DFT results

DFT-r2SCAN predicts that Sr6Ge5N2 in Pmmn, #59 has an average phonon frequency of the Sr atoms of 118 cm⁻¹, an average phonon frequency of the Ge atoms of 148 cm⁻¹ and an average phonon frequency of the N atoms of 372 cm⁻¹. DFT-r2SCAN gives interstitial C in amorphous SrTiO3 (site-averaged, EF at VBM, referenced to graphite) (remark: the same calculation in HSE06 failed its lab check; a learned potential made the glass) a formation energy of the -2 charge state of 9.63 eV, a formation energy of the -3 charge state of 13.35 eV and a formation energy of the -4 charge state of 16.83 eV. r²SCAN+SOC gives Al3RhMg3Si2 in P-62m, #189 (remark: doubtful: it includes the strain energy of another functional's geometry) a formation energy from the elements of -0.36 eV per atom. r²SCAN+rVV10 predicts that Os2Y10Br15 in P-1, #2 has a formation energy from the elements of -1.70 eV per atom. DFT-r2SCAN predicts that PdCuBiS3 in P2_12_12_1, #19 has an electron effective mass along the a axis of 0.61 m₀, an electron effective mass along the b axis of 0.62 m₀ and an electron effective mass along [001] of 0.71 m₀. DFT-HSE06 gives interstitial Co in diamond cubic Si (remark: another spin is within 0.1 eV) a magnetic moment (q = 0) of 1 Bohr magnetons. r²SCAN+rVV10 predicts that ordered Ga0.25Al0.75N in P3m1, #156 has a ρ of 4.04 g/cm^3, an energy above the lowest-energy combination of other phases of 6 meV atom⁻¹ and a cohesion energy of 5.61 eV per atom. r²SCAN+rVV10 gives amorphous Ge79Bi21 oxide (remark: a learned potential made the glass) a mass density of 4.90 g/cm^3. r²SCAN+rVV10 with HSE06 band edges gives a C atom occupying a P lattice site in SnCdAsP in I2_12_12_1, #24 (growth conditions giving the lowest defect formation energy) an energy of formation for net charge +1 with the electron chemical potential at the VBM of 3.65 eV, an energy of formation for net charge 0 with the electron chemical potential at the VBM of 3.13 eV and an energy of formation for net charge -1 with the electron chemical potential at the VBM of 3.15 eV. r²SCAN + spin-orbit coupling gives InGeS3 in C2/m, #12 (remark: The undoped crystal's own electrons and holes change the coefficient by 10 μV/K or more up to 10¹⁹ per cm³ at 900 K, and the second set's often at heavier doping and lower temperature too. Those values hang on the gap, and on giving electrons and holes the same relaxation time. r2SCAN usually makes a gap too narrow. HSE06 gives these bands a gap of 1.41 eV) an intrinsic carrier concentration ni at T = 600 K of 1.5e+16 per cm³ and an intrinsic carrier concentration ni at T = 900 K of 5.9e+17 per cm³. DFT-HSE06 gives CsHS in P2_1/m, #11 (using the CsHSe cell parameters) a calculated lowest direct band-gap energy E_dir of 4.045 eV. r²SCAN + spin-orbit coupling predicts that Ca2Rb3Br6F in I4/mmm, #139 has a r2SCAN band gap with spin-orbit coupling of 4.88 eV. DFT-r2SCAN predicts that AsP2O7 in P1, #1 has a hole–LO-phonon Fröhlich coupling αh of 7.49 and a mean polar LO phonon energy of 68 meV. DFT-PBEsol gives PtLaSiN in P4/nmm, #129 a cell volume per atom of 16.4 Å³ per atom. rev-vdW-DF2 predicts that CsIBr2 in P6_3/mmc, #194 (remark: without LO-TO splitting) has a maximum zone-center phonon frequency (no LO-TO splitting) of 198 cm⁻¹. DFT-r2SCAN gives Mo2InLiO8 in P2_1/c, #14 an energy above the hull (EAH) of 11 meV atom⁻¹, a cohesion energy of 5.28 eV per atom and a ρ of 4.11 g/cm^3. As measured, Mo2InLiO8 (phase not stated) has a density of 4.21 g/cm³ (single crystal).